compound  space group  system  theory  remark  result
rhombohedral barium metatitanate  R3m  uniaxial strain ε = +3% along [0001]  PBE  doubtful  hole eff. mass (directional harmonic avg.) 1.280 m_e
NiRaO₂  Cmcm  temperature: 300  Boltzmann equation in PET-MAD (on a structure that the potential relaxed and DFT didn't)  -  mean LTC at 300 K (phonon Boltzmann equation, machine-learned force field) 3.80 W/(m K); maximum directional lattice thermal conductivity κ_lat at T = 300 K (BTE with MLIP force constants) 8.90 W/(m K); lattice thermal conductivity along the least conductive direction at 300 K (BTE, machine-learned potential) 1.20 W/(m K); lattice thermal conductivity anisotropy ratio κ_max/κ_min at 300 K (BTE, machine-learned potential) 7.36; mean lattice contribution to the thermal conductivity at 300 K with all elements monoisotopic (Boltzmann equation, machine-learnt potential) 3.90 W/(m K); average phonon linewidth-to-frequency ratio at 300 K from the Boltzmann transport equation with a machine-learned interatomic potential 3.2 %
NiCoSi₂  P4/mmm  -  PBEsol  -  cell volume per atom 11 A^3/atom
Ag₃Cs₃As₂  R3̄m  -  r2SCAN  -  cell volume per atom 33 A^3/atom